DFT results

r²SCAN gives NaInH$_{4}$ (#88) a total spin moment of 0.00 μB per formula unit.

r2SCAN+rVV10 predicts that Mg$_{25}$Sn$_{2}$As$_{14}$ (#1) has a total spin moment of 0.00 μB per formula unit.

r²SCAN predicts that YCo$_{9}$Ge$_{4}$ (#140) has a total spin moment of 11.80 μB per formula unit.

r²SCAN predicts that AlTa3O6 (P6322) has a total spin moment of 0.00 μB per formula unit.

r²SCAN gives NaCaAlH$_{6}$ (#216) a total spin moment of 0.00 μB per formula unit.

PBEsol predicts that Y$_{2}$BiInTa$_{2}$O$_{12}$ (#13) has a total spin moment of 0.00 μB per formula unit.

HSE06 gives SrHfGeO5 (C2/c) a total spin moment of 0.00 μB per formula unit.

r²SCAN gives sulvanite copper niobium selenide (#215) a total spin moment of 0.00 μB per formula unit.

r²SCAN predicts that YSc(BO$_{3}$)$_{2}$ (#148) has a total spin moment of 0.00 μB per formula unit.

r2SCAN+U predicts that Mg4VO5 (R-3m) has a total spin moment of 0.00 μB per formula unit.

r²SCAN gives BiTeS4 (P-1) a total spin moment of 0.00 μB per formula unit.

r2SCAN+rVV10 gives LiCaTiWO6 (R3) a total spin moment of 0.00 μB per formula unit.

r²SCAN predicts that Co$_{4}$Si$_{3}$ (#11) has a total spin moment of 2.9 μB per formula unit.

r²SCAN gives Ti$_{5}$Nb$_{3}$ (#25) a total spin moment of 0.00 μB per formula unit.

LDA predicts that TiV$_{2}$NbO$_{8}$ (#47) (remark: another spin order may be lower) has a total spin moment of 2.70 μB per formula unit.

r²SCAN predicts that TeSe (#1) has a total spin moment of 0.00 μB per formula unit.